{"formula": "tetragonal Ba-Ca-La compound BaCa₂La", "sg": "P4/mmm, #123", "xc": "PBEsol", "lowest optical phonon at the zone centre (negative if imaginary) [cm⁻¹]": 44.56}
{"formula": "tetragonal Ba-Ca-Au compound Ba₂CaAu", "sg": "P4mm, #99", "xc": "r2SCAN", "volume [Å³ per atom]": 41.6}
{"formula": "tetragonal Ti-Mn-Co compound TiMn₂Co₅", "sg": "I4/mmm, #139", "xc": "r2SCAN", "nearest neighbours (Co–Co) [Å]": 2.48, "nearest neighbours (Ti–Co) [Å]": 2.48, "nearest neighbours (Mn–Co) [Å]": 2.50}
{"formula": "SiGe(110) contacted by HfN", "xc": "r2SCAN", "interface energy [J/m²]": 1.37}
{"formula": "tetragonal V-Pd-Pt-Au compound VPdPtAu", "sg": "P4mm, #99", "xc": "r2SCAN", "nearest neighbours (V–Pt) [Å]": 2.65, "nearest neighbours (V–Pd) [Å]": 2.69, "nearest neighbours (Au–Au) [Å]": 2.78}
{"formula": "orthorhombic magnesium gallium arsenide Mg₅Ga₂As₆", "sg": "Pbam, #55", "xc": "r2SCAN", "field gradient Vzz (Ga) [×10²¹ V/m²]": 1.57, "field gradient's asymmetry (Ga)": 0.72, "quadrupole coupling size (Ga) [MHz]": 6.49, "highest NQR line (Ga) [MHz]": 3.52}
{"formula": "triclinic Sr₂Te₂S₅", "sg": "P-1, #2", "xc": "r2SCAN+rVV10 shifted to the HSE06 gap", "calculated onset above band gap [eV]": 0.30, "onset of direct absorption at 10 per μm [eV]": 1.61, "efficiency of an ideal solar cell 0.5 μm thick by direct absorption [%]": 24.0}
{"formula": "monoclinic Ni-Ag-Sn compound NiAg₄Sn", "sg": "C2/m, #12", "xc": "BEEF-vdW", "volume [Å³ per atom]": 18.2}